Computed values

Compound; Symmetry; Theory; Spectral width of the hyperbolic regime [eV]; Mean ε2 over 800–2500 nm (interband only, no Drude term)
Y3Cu2Ga4; C2/m; r2SCAN meta-GGA; 0.00; 31
Y2Pd2Al3; C2/m; r2SCAN meta-GGA; 0.00; 40
YbAu; Pnma; r2SCAN meta-GGA; 0.00; 48
Y4Pt3Ga; Pmm2; r2SCAN meta-GGA; 0.00; 39
LaYPt4Ge4; P4mm; r2SCAN meta-GGA; 0.00; 33
Mg2Ag3Ga4; C2/m; r2SCAN meta-GGA; 0.00; 64
Ag4Zn3In; Immm; r2SCAN meta-GGA; 0.00; 41
LaRuPN; P4/nmm; r2SCAN meta-GGA; 0.00; 2.1
BiPdSnO6; P-31c; r2SCAN meta-GGA; 0.00; 3.5
TaNbW; Fmm2; r2SCAN meta-GGA; 0.00; 25
SrPdAuGa2; P4/nmm; r2SCAN meta-GGA; 0.00; 43
Pt3Cu2Zn4; C2/m; r2SCAN meta-GGA; 0.00; 34
Cs2HgBr; Cmcm; r2SCAN+rVV10; 1.13; 2.8
Cu6Ga2Al; C2/m; r2SCAN meta-GGA; 0.00; 27
La2CuAl7; P4mm; r2SCAN meta-GGA; 0.00; 49
SrRuN3; P2/m; r2SCAN meta-GGA; 0.82; 26